Task: estimate the HSE06+D3(BJ) result for Sn2S3Te in P3m1.
Answer: unit cell volume 142.0 Å³ and number of atoms in the cell 6

Q: What does r²SCAN+rVV10 give for Ni2Ir2S5 in C2/c, no. 15?
A: The unit cell volume is 570.6 Å³, the number of atoms in the cell is 36 and the volume per atom is 15.85 Å³.

Task: estimate the r²SCAN+rVV10 result for vanadium(IV) sulfide in R-3m, no. 166.
Answer: unit cell volume (hexagonal axes, Z = 3) 162.8 Å³

Q: What does r²SCAN give for MgTaPtAu in P4/mmm?
A: The cell volume V (8 atoms) is 133.2 Å³ and the volume per atom is 16.65 Å³.

Q: What does HSE give for Ca3Al2As4 in C2/c, no. 15?
A: The unit-cell volume is 874.1 Å³ and the number of atoms in the cell is 36.

Task: estimate the GGA-PBE result for SiO2 in I41/amd.
Answer: volume of the unit cell 106.0 Å³ and number of formula units Z 4

Task: estimate the r²SCAN result for Ca14Zn4Al12O35 in F23, no. 196.
Answer: unit-cell volume 3279 Å³ and number of formula units Z 4

Task: estimate the PET-OMat-S (machine-learned potential) result for Li8SeS3 in Pm-3m, no. 221.
Answer: conventional cell volume 192.6 Å³ and number of formula units Z 1

Task: estimate the r²SCAN result for fcc calcium metal in Fm-3m, no. 225.
Answer: unit-cell volume (4 atoms) 172.6 Å³

Q: What does r²SCAN+U give for RbKPuCl6 in Cc, no. 9?
A: The cell volume V is 1112 Å³, the number of formula units Z is 4 and the volume per atom is 30.89 Å³.

Task: estimate the r²SCAN result for La6Pd2Ag in P-31m, no. 162.
Answer: conventional cell volume (Z = 1) 318.2 Å³ and volume per atom 35.36 Å³

Q: What does r²SCAN give for TiTcAl6 in P4/mmm, no. 123?
A: The unit cell volume (Z = 1) is 119.8 Å³ and the volume per atom is 14.97 Å³.